PET-OMAD-S (machine-learned potential) gives LaNb2O8Y (space group C2) a mean linear thermal expansivity at room temperature of 11.75 ×10⁻⁶ K⁻¹, a macroscopic Grüneisen parameter at room temperature of 1.803, a heat capacity at room temperature under constant pressure of 239.8 J/(mol K) and a standard entropy at 298.15 K of 248.0 J/(mol K).